DFT results

[PBEsol+DMFT] MoP (space group P6₃/mmc): largest persistent d-electron local moment in the paramagnet = 0.064 μ_B, largest equal-time local magnetic moment of any d shell = 1.719 μ_B, mass enhancement factor = 1.114
[hybrid DFT (HSE06)] Pr₆N₃S₄Br (space group Pnma), (102) surface plane, terminated by S over 2 Pr, from the bulk band edges (remark: 4f levels left out): surface ionisation energy = 4.93 eV
[r2SCAN+rVV10] NiCoS4 (space group C2/m): distance between the nearest cobalt and sulfur atoms = 2.22 Å, distance between the nearest nickel and sulfur atoms = 2.25 Å
[CHGNet 0.3.0 (machine-learned potential)] La₄AlGa₃ (space group Cm), +2% biaxial strain in the (001) plane (remark: doubtful: it relaxed to a cell whose proportions differ from the given one's by over 8%): average volume per atom = 28.7 Å^3/atom
[r2SCAN with HSE06's shift] melt-quenched amorphous Te-P (10 at.% P, balance Te) (remark: a learned potential made the glass): refractive index (1550 nm) = 5.085
[DFT (r2SCAN)] Ti₄Si₂N₇ (space group P-3m1): total magnetic moment per atom = 0.00 μB per atom
[hybrid DFT (HSE06)] MnTiTeO₆ (space group P-31c): calculated VBM–CBM gap = 3.08 eV
[PET-OMat-S (machine-learned potential)] Hf₃ZrGe₄Sb₄ (space group I4mm), at 3 GPa: wavenumber of the lowest-lying optical phonon at the Brillouin zone centre (negative if imaginary) = 79.00 cm^-1
[r2SCAN+rVV10] MgMn2Te4 (space group Fd-3m): electronic DOS at the Fermi energy = 0.40 per eV per atom
[DFT (r2SCAN)] ScSeS (space group P2₁): ε_2 at 3 eV excluding the intraband (Drude) term = 9.0, ε_2 at 5 eV excluding the intraband (Drude) term = 7.9
[HSE06 + SOC] BaZnZr₂N₄ (space group Cmcm): intrinsic σ/τ along the a axis at 900 K = 0.0016 ×10¹⁸ per Ω m s, undoped electrical conductivity over relaxation time along the b axis at 900 K = 0.00058 ×10¹⁸ per Ω m s, intrinsic σ/τ along c at 900 K = 0.00052 ×10¹⁸ per Ω m s
[r2SCAN+rVV10] K₂Li₃I₅ (space group C2/m): number of 3p electrons per potassium atom in filled states = 6.0, VBM-referenced center of mass of the occupied K 3p partial DOS = -12.73 eV, number of 5p electrons per iodine atom in filled states = 5.7, VBM-referenced center of mass of the occupied I 5p partial DOS = -1.13 eV
[PBEsol + SOC] ThRuSi₃ (space group I4mm): relative increase in electrical resistivity with temperature at 300 K = 0.39 % per K, resistivity ρ at T = 77 K = 3.9 μΩ-cm, 300 K resistivity of a 8 nm line along the most conductive of the three axes = 41 μΩ-cm, current-weighted electron mean free path at 300 K = 7.0 nm, transport relaxation time τ_tr (Drude model, 300 K) = 13 fs, electronic contribution to the thermal conductivity at 300 K (Wiedemann–Franz law) = 24 W/(m K)
[DFT (r2SCAN)] Ta₆MoCr (space group I4/mmm): d(log moment)/d(log volume) = 7.08, modulus of hydrostatic compression = 193 GPa
[r2SCAN+rVV10] Fm-3m Al(111) on I41md TaP(001): shortest film–substrate distance = 2.65 Å, work function difference (Al minus TaP) = -0.550 eV
[DFT (r2SCAN)] LaIrNi₂ (space group R3m), (11-20) surface plane, 6.3 Å film: E_vac − E_F = 3.66 eV
[r2SCAN+rVV10] Sn(110) deposited on Sb₂TeSe₂(0001): shortest film–substrate distance = 3.34 Å
[r2SCAN+U] Ce₃TaO₆Br₃ (space group P6₃/m): Ce-5d N(E_F) per eV per Ce atom = 0.023, Ce-4f N(E_F) per eV per Ce atom = 4.44, Ta-5d N(E_F) per eV per Ta atom = 0.028, O-2p N(E_F) per eV per O atom = 0.038, Br-4p N(E_F) per eV per Br atom = 0.053
[hybrid DFT (HSE06)] ZrIrBi (space group F-43m): calculated VBM–CBM gap = 0.91 eV
[r2SCAN+rVV10] Sn₄As₆P (space group Cc): number of 4p electrons per arsenic atom in filled states = 3.4, mean energy of the filled arsenic 4p states measured from the Fermi level = -3.60 eV, number of 3p electrons per phosphorus atom in filled states = 3.2, mean energy of the filled phosphorus 3p states measured from the Fermi level = -6.05 eV
[DFT (r2SCAN)] Sc₂IrCuIn₄ (space group Amm2): average Sc Bader charge = 1.55 e, average Ir Bader charge = -1.78 e, average Cu Bader charge = -0.86 e, average In Bader charge = -0.11 e
[DFT (r2SCAN)] Zr₄Li (space group C2/m): formation enthalpy = 0.13 eV/atom
[DFT (r2SCAN)] Al₂Si₂O₇ (space group C2/c), at 600 K: phonon frequency below which 50% of the heat is carried for a grain size of 100 nm = 117 cm^-1, phonon frequency below which 90% of the heat is carried for a grain size of 100 nm = 437 cm^-1
[r2SCAN+rVV10] C₁₀H₆CuN₄O₄ (space group P2₁/c): mean Bader atomic volume of copper = 10.5 Å^3, mean Bader atomic volume of carbon = 8.0 Å^3, mean Bader atomic volume of oxygen = 16.2 Å^3, mean Bader atomic volume of nitrogen = 13.7 Å^3, mean Bader atomic volume of hydrogen = 5.5 Å^3